We ran r2SCAN and r2SCAN+rVV10 on Ca3 Ge1 Se4 (Pmm2) (remark: signs depend on the cell's orientation) and found that its electrons' part of the Pockels coefficient (r51) is 12.2 pm/V, its electrons' part of the Pockels coefficient (r33) is 4.19 pm/V, its electrons' part of the Pockels coefficient (r13) is 10.1 pm/V, its electrons' part of the Pockels coefficient (r42) is 0.60 pm/V and its electrons' part of the Pockels coefficient (r23) is 0.67 pm/V.